First-principles data

HSE06+BSE run on post-aragonite calcium carbonate finished: binding energy of the first direct exciton = 1.801 eV, first bright exciton energy EX = 5.719 eV, index of refraction at 589 nm (excitons included) = 1.834; vs expt.: CaCO3 (calcite): refractive index = 1.658 (at 589 nm, one index of a birefringent crystal)
HSE06+BSE run on alpha-quartz silicon(IV) oxide finished: binding energy of the first direct exciton = 1.150 eV, index of refraction at 589 nm (excitons included) = 1.603; vs expt.: exciton binding energy = 0.6 eV (α-quartz, single crystal, approximate, absorption edge minus first exciton peak), refractive index = 1.544 (quartz, at 589 nm, birefringent)
HSE06+BSE run on carbon dioxide-III finished: binding energy of the first direct exciton = 4.911 eV, index of refraction at 589 nm (excitons included) = 1.496; vs expt.: CO2 (solid, Pa-3): refractive index = 1.41 (at 589 nm)
HSE06+BSE run on GeGaF5 (space group C2/c) finished: binding energy of the first direct exciton = 1.255 eV, first bright exciton energy EX = 4.404 eV, strong-absorption onset (α = 10 μm⁻¹) = 4.232 eV, reflectance R at λ = 589 nm = 8.124 %, refractive index at 589 nm = 1.797
HSE06+BSE run on VNbAl2O8 (space group Pmma), superlattice period 2 + 2 finished: binding energy of the first direct exciton = 1.550 eV, first bright exciton energy EX = 3.422 eV, index of refraction at 589 nm (excitons included) = 2.105
HSE06+BSE run on MgCa2B2O6 (space group C2/m) finished: binding energy of the first direct exciton = 0.865 eV, index of refraction at 589 nm (excitons included) = 1.846
HSE06+BSE run on ilmenite-type NaNbO3 (space group R-3), -2% biaxial strain in the (0001) plane finished: binding energy of the first direct exciton = 1.270 eV, first bright exciton energy EX = 4.637 eV, index of refraction at 589 nm (excitons included) = 2.113
HSE06+BSE run on YAsO3 (space group R3m), using the InAsO3 cell parameters finished: binding energy of the first direct exciton = 0.825 eV, first bright exciton energy EX = 5.057 eV, index of refraction at 589 nm (excitons included) = 1.994
HSE06+BSE run on CrLu2O6 (space group I-42m), using the Lu2MoO6 cell parameters (remark: doubtful) finished: binding energy of the first direct exciton = 2.004 eV, first bright exciton energy EX = 2.480 eV
HSE06+BSE run on ScTaO4 (scandium orthotantalate) (space group Pnc2) finished: binding energy of the first direct exciton = 0.490 eV, index of refraction at 589 nm (excitons included) = 2.295
G0W0+BSE run on PbN3Cl (space group P2_1/m) finished: binding energy of the first direct exciton = 0.748 eV, first bright exciton energy EX = 3.845 eV, strong-absorption onset (α = 10 μm⁻¹) = 3.695 eV, reflectance R at λ = 589 nm = 16.40 %, refractive index at 589 nm = 2.361
HSE06+BSE run on AlLaCl6 (space group C2), using the YAlCl6 cell parameters (remark: doubtful) finished: binding energy of the first direct exciton = 1.617 eV, first bright exciton energy EX = 4.505 eV, index of refraction at 589 nm (excitons included) = 1.905
HSE06+BSE run on LaTaO4 (lanthanum orthotantalate) (space group I4_1/a), +1.2% equibiaxial strain in (001) (remark: doubtful) finished: binding energy of the first direct exciton = 0.848 eV, first bright exciton energy EX = 5.749 eV, index of refraction at 589 nm (excitons included) = 2.102
HSE06+BSE run on Mg2SiO4 (dimagnesium silicate) (space group P-3m1) finished: binding energy of the first direct exciton = 0.750 eV, index of refraction at 589 nm (excitons included) = 1.718; vs expt.: Mg2SiO4 (olivine): refractive index = 1.651 (at 589 nm, mean index)
HSE06+BSE run on VNbHf2O8F2 (space group Cm) finished: binding energy of the first direct exciton = 1.677 eV, first bright exciton energy EX = 3.301 eV, index of refraction at 589 nm (excitons included) = 1.974
HSE06+BSE run on CH6F6N3P (space group R-3m) finished: binding energy of the first direct exciton = 2.123 eV, first bright exciton energy EX = 5.078 eV, index of refraction at 589 nm (excitons included) = 1.524
HSE06+BSE run on ZnBeS2 (space group Pmc2_1), (010) surface plane, 6.3 Å thick layer finished: binding energy of the first direct exciton = 0.885 eV, first bright exciton energy EX = 3.416 eV
HSE06+BSE run on MgNb2O6 (magnesium metaniobate) (space group Amm2) finished: binding energy of the first direct exciton = 2.086 eV, first bright exciton energy EX = 3.128 eV, index of refraction at 589 nm (excitons included) = 1.853